NiV(BO<sub>3</sub>)<sub>2</sub> in P-1, no. 2; r2SCAN+U; heat capacity C<sub>v</sub> at 50 K: 9 J/(mol K); heat capacity C<sub>v</sub> at 100 K: 44 J/(mol K); heat capacity C<sub>v</sub> at 200 K: 111 J/(mol K); heat capacity C<sub>v</sub> at 298 K: 153 J/(mol K); heat capacity C<sub>v</sub> at 600 K: 211 J/(mol K); heat capacity C<sub>v</sub> at 1000 K: 233 J/(mol K)
Co<sub>2</sub>RuGaC in P4/mmm, no. 123; r²SCAN; distance to the convex hull: 134 meV atom⁻¹; cohesive energy (E<sub>coh</sub>): 5.24 eV atom⁻¹; DOS at the Fermi level: 0.33 per eV per atom; bare linear specific-heat coefficient γ<sub>b</sub>: 3.85 mJ/(mol K²); D<sub>calc</sub>: 8.91 g/cm3